Computed values

| Formula | Symmetry | Case | Method | Remark | Result |
|---|---|---|---|---|---|
| luzonite-type InGa3P4 | P-43m | nickel-for-gallium substitution | DFT-HSE06 | - | E(-/0) - E_VBM 0.19 eV; E_CBM - E(-/0) 1.85 eV; E(2-/-) - E_VBM 1.66 eV; E_CBM - E(2-/-) 0.39 eV |
| LaNiGa3 | I4mm | - | DFT-r2SCAN | - | plasma frequency 4.8 eV; r.m.s. band velocity at the Fermi level 0.60 ×10⁶ m/s; Fermi-level density of states g(E_F) summed over spin 0.47 per eV per atom; Eliashberg coupling constant λ 0.47; electron–phonon transport coupling constant λ_tr 0.46; phonon energy ħω where cumulative λ_tr(ω) reaches λ_tr/2 13 meV |
| ZrS2Br2 | C2/m | two-dimensional crystal, 2 monolayers | r2SCAN+D3(BJ) | - | cleavage energy 0.23 J m-2 |
| Pd5Zn2In | Pbam | - | DFT-r2SCAN | - | occupation n_4d per Pd atom 9.5; E_F-referenced center of mass of the occupied Pd 4d partial DOS -2.69 eV; occupation n_3d per Zn atom 10; E_F-referenced center of mass of the occupied Zn 3d partial DOS -7.06 eV; occupation n_5s per In atom 1.2; E_F-referenced center of mass of the occupied In 5s partial DOS -6.33 eV |
| CoAlP metallic glass (atomic ratio Co:Al:P = 64:18:18) | - | - | DFT-r2SCAN | a learned potential made the glass | mass density (ρ) 7.047 g/cc; average coordination number 11.995; average nearest-neighbor bond length 2.517 angstrom; formation energy per atom (E_form) -0.222 eV/atom |
| Sr6AsP3 | P2_1/c | - | r2SCAN+rVV10 | - | atomic volume 33.6 A^3/atom |
| SrYCu2 | P4/mmm | - | DFT-r2SCAN | - | E_form -0.07 eV/atom |
| C24H16Cl4Cu2FeN8 | P-1 | - | DFT-HSE06 | - | calculated direct band gap 3.08 eV; calculated energy gap including spin-orbit interaction 3.05 eV |
| Sr2Pb3 | P4/mbm | - | DFT-r2SCAN | - | plasma frequency along the a axis 4.0 eV; plasma frequency ω_p along c 3.6 eV |
| Na2PdP2O7 | C2/c | electrons | r2SCAN + spin-orbit coupling | The electrons are so heavy that they may hop rather than move in bands, which the calculation assumes | Seebeck coefficient S at T = 600 K and doping concentration 1e+18 cm⁻³ -757 μV K⁻¹; Seebeck coefficient S at T = 600 K and doping concentration 1e+19 cm⁻³ -558 μV K⁻¹; Seebeck coefficient S at T = 600 K and doping concentration 1e+20 cm⁻³ -359 μV K⁻¹; Seebeck coefficient S at T = 600 K and doping concentration 1e+21 cm⁻³ -154 μV K⁻¹ |
| TiMoInC | P6_3mc | - | SevenNet-0 (machine-learned potential) | without LO-TO splitting | ω_max(Γ) 496 cm⁻¹ |
| Ca2Ge7O16 | P-4b2 | antimony-for-germanium substitution, most favourable growth environment for this defect, position 8i, (x, y, z) = (0.07, 0.19, 0.49) | r2SCAN with HSE06 band edges | further charges may be stable | E_f(q = +1, E_F = E_VBM) -2.21 eV; E_f(q = 0, E_F = E_VBM) 1.59 eV; E_f(q = -1, E_F = E_VBM) 5.24 eV |